Within HSE06, TlTeF5 (Pnma) is found to have a calculated minimum direct band gap of 6.13 eV.

Within HSE06, BaCuGaP2 (C2/m) is found to have a calculated minimum direct band gap of 0.66 eV, a calculated energy gap including spin-orbit interaction of 0.50 eV and a calculated smallest direct gap including spin–orbit coupling (SOC) of 0.66 eV.

Within r2SCAN+rVV10, orthorhombic As2BiMg3P (Pnma) is found to have a calculated minimum direct band gap of 1.22 eV.

Within r2SCAN+U, BaCoRuO6 (P312) is found to have a calculated minimum direct band gap of 0.74 eV.